Simulation summary

F1 O1 Ti1 (P4/mmm) was studied in r2SCAN+rVV10, where its intraband plasma frequency for a-axis polarisation equals 5.68 eV, its ħω_p,b equals 5.68 eV, its intraband plasma frequency for c-axis polarisation equals 1.64 eV and its plasma frequency maximized over polarization directions equals 5.68 eV.

Co3Se4O10Cl2 (C2/m) was studied in r2SCAN+U, where its conduction-band effective mass 8° off the bc-plane normal equals 3.7 m0, its electron effective mass in a direction tilted 8 degrees from the c axis equals 5.3 m0 and its electron effective mass along [010] equals 36 m0.

Ba2 Cu1 In1 O3 S1 (P4/nmm) (shear strain of +4.5% between the [110] and [001] directions) was studied in MN15 (remark: doubtful: the cells may differ in a second way, such as a distortion that only some of them made, so their differences needn't come from the stated change), where its theoretical E_gap equals 3.4 eV.

Within HSE06 + SOC, hole carriers in O6 Rh1 Te1 Y1 (P-31c) (remark: The holes are so heavy that they may hop rather than move in bands, which the calculation assumes) is found to have a Seebeck coefficient at 600 K and a carrier concentration of 1e+18 cm⁻³ of 856 μV K⁻¹, a Seebeck coefficient at 600 K and a carrier concentration of 1e+19 cm⁻³ of 657 μV K⁻¹, a Seebeck coefficient at 600 K and a carrier concentration of 1e+20 cm⁻³ of 459 μV K⁻¹ and a Seebeck coefficient at 600 K and a carrier concentration of 1e+21 cm⁻³ of 259 μV K⁻¹.

amorphous 70.3HfO2·9.9Al2O3·19.8ZrO2 was studied in r2SCAN+rVV10 (remark: a learned potential made the glass), where its specific mass equals 7.96 g/cc.

Al2 Br2 I6 Mn1 (C2/m) was studied in r2SCAN+U+rVV10 shifted to the HSE06 gap, where its principal refractive index at 589 nm (29° from a) equals 1.97, its n (E ∥ b, λ = 589 nm) equals 1.98 and its principal index of refraction at λ = 589 nm with vibration direction 20° from c equals 2.05.

The (001) surface plane of Be1 Cu2 Ge1 Se4 (I-42m) (outermost layer half a plane of Cu, subsurface 2 Se) was studied in r²SCAN, where its mean in-plane tensile surface stress equals -0.3 N/m.

Holes in Na2UW2O10 (P-1) was studied in r2SCAN + SOC, where its Seebeck coefficient at room temperature and a carrier concentration of 1e+18 cm⁻³ equals 651 μV K⁻¹, its Seebeck coefficient at room temperature and a carrier concentration of 1e+19 cm⁻³ equals 453 μV K⁻¹, its Seebeck coefficient at room temperature and a carrier concentration of 1e+20 cm⁻³ equals 259 μV K⁻¹ and its Seebeck coefficient at room temperature and a carrier concentration of 1e+21 cm⁻³ equals 83 μV K⁻¹.

Within HSE, AgHgInF6 (P42nm) is found to have a theoretical E_gap of 2.1 eV.

Within PET-OMat-S (machine-learned potential), Al4 Fe3 Ru1 (P4/mmm) is found to have a formation energy per atom of -0.4 eV atom⁻¹.

Within r²SCAN, As4 Au3 Ba2 Mg1 (P-4m2) is found to have a mean atoms-in-molecules (AIM) basin volume for Ba of 26.0 Å3, a mean atoms-in-molecules (AIM) basin volume for Mg of 7.1 Å3, a mean atoms-in-molecules (AIM) basin volume for Au of 24.7 Å3 and a mean atoms-in-molecules (AIM) basin volume for As of 25.5 Å3.

Al1 Bi2 Y5 (Pnma) was studied in r2SCAN+rVV10, where its electric field gradient (EFG) V_zz at aluminum nuclei equals 1.07 ×10²¹ V/m², its quadrupole asymmetry parameter for aluminum equals 0.11, its magnitude of the Al quadrupole coupling constant equals 3.79 MHz, its Al NQR frequency ν_NQR (highest line) equals 1.13 MHz, its electric field gradient (EFG) V_zz at bismuth nuclei equals 11.3 ×10²¹ V/m² and its quadrupole asymmetry parameter for bismuth equals 0.43.

The (010) surface plane of CdSb-type ZnAs (outermost layer Zn, subsurface As) was studied in r²SCAN, where its out-of-plane displacement of outer zinc atoms (positive away from the slab centre) equals -0.73 Å.

Cr3 Cu2 Se8 Ti1 (R-3m) was studied in r²SCAN, where its plasma frequency equals 2.02 eV, its √⟨v_F²⟩ equals 3.19 ×10⁵ m/s, its ρλ equals 40.4 ×10⁻¹⁶ Ω m², its ħω_p,min equals 1.98 eV, its highest plasma frequency ω_p in any direction equals 2.10 eV and its ρλ along the most favorable axis equals 35.9 ×10⁻¹⁶ Ω m².

Within r²SCAN, Rh1 Sn4 Sr2 Zn3 (P-4m2) is found to have an electronic density of states N(E_F) with SO coupling of 0.45 per eV per atom.

Within r2SCAN+U, Fe17InO24 (Imm2) is found to have an electric field gradient (EFG) V_zz at indium nuclei of -0.26 ×10²¹ V/m², a quadrupole asymmetry parameter for indium of 0.91, a magnitude of the In quadrupole coupling constant of 4.93 MHz and an In NQR frequency ν_NQR (highest line) of 0.764 MHz.